Ga$_{3}$O$_{7}$P [R3m, rhombohedral] / r²SCAN+rVV10 / cell volume (hexagonal axes): 361.7 Å³ / number of formula units Z: 3
Hf2MoSiC4 [P3m1] / r²SCAN-L / unit cell volume (8 atoms): 109.7 Å³ / volume per atom: 13.71 Å³
AlB2-type uranium diboride / DFT-PBE / cell volume V (Z = 1): 33.12 Å³
ZnCdSn$_{2}$O$_{4}$ [P4/mmm, tetragonal] / DFT-PBEsol / unit-cell volume: 110.4 Å³ / number of formula units Z: 1
RuSc$_{6}$P$_{2}$ [P$\bar{6}$2m, hexagonal] / r²SCAN+rVV10+SOC / unit-cell volume (Z = 1): 171.6 Å³
ZrBr3 [P63/mcm] / r²SCAN+rVV10 / conventional cell volume: 244.6 Å³ / number of atoms in the cell: 8
Ni$_{3}$Li$_{2}$Sb$_{2}$ [R3m, rhombohedral] / DFT (r2SCAN) / unit cell volume (hexagonal axes): 306.0 Å³ / number of atoms in the cell: 21 / volume per atom: 14.57 Å³
Al$_{2}$AsPO$_{8}$ [I$\bar{4}$, tetragonal] / DFT-PBEsol / unit cell volume: 767.3 Å³ / number of atoms in the cell: 48 / volume per atom: 15.99 Å³
Cd$_{3}$Hg$_{2}$Se$_{3}$Te$_{2}$ [R3m, rhombohedral] / DFT-PBEsol / conventional cell volume (hexagonal axes): 924.4 Å³ / number of formula units Z: 3
ReMo$_{3}$S$_{8}$ [Imm2, orthorhombic] / PBE+D3(BJ) / volume of the unit cell: 411.7 Å³ / number of atoms in the cell: 24 / volume per atom: 17.15 Å³
ordered MgPb$_{2}$S$_{1.5}$Se$_{1.5}$ [Cm, monoclinic] / DFT-PBEsol / conventional cell volume (24 atoms): 583.2 Å³
C$_{6}$H$_{2}$F$_{4}$O$_{2}$ [P2$_{1}$/c, monoclinic] / HSE06+D3(BJ) / unit cell volume: 307.6 Å³ / number of atoms in the cell: 28
GaMnOs$_{2}$ [Fm$\bar{3}$m, cubic] / DFT (r2SCAN) / conventional cell volume: 213.9 Å³ / number of formula units Z: 4
ReSnS$_{2}$Te$_{2}$ [P3m1, trigonal] / rev-vdW-DF2 / unit-cell volume (6 atoms): 139.3 Å³
Zr$_{3}$Sc [Pm$\bar{3}$m, cubic] / DFT-PBE / unit cell volume (Z = 1): 93.00 Å³
AlNaSbH [R3m, rhombohedral] / DFT-PBEsol / unit cell volume (hexagonal axes): 277.2 Å³ / number of formula units Z: 3